Computed values

1. Ni3Pt2 [Pm]: r2SCAN 3d orbital population per Ni atom (occupied states) 8.7, barycentre of the filled part of the Ni 3d band referenced to the Fermi energy -2.25 eV, 5d orbital population per Pt atom (occupied states) 9.0, barycentre of the filled part of the Pt 5d band referenced to the Fermi energy -3.71 eV
2. MnZrO3 [Pnma]: PBEsol+DMFT at 600 K magnetic-ion contribution to the states at the poorer edge of the DMFT gap (0 if there is no gap or a wide band sets it) 4 %, mean long-time local moment on manganese in dynamical mean-field theory 4.85 μ_B
3. PdS<sub>2</sub>O<sub>8</sub> [C2/m], absolute temperature 600 K: r2SCAN+rVV10 phonon frequency below which 90% of the heat is carried 340 cm^-1
4. Ni<sub>2</sub>CoFe<sub>6</sub>Si<sub>3</sub> [Imm2]: PBEsol formation energy per atom -0.4 eV atom⁻¹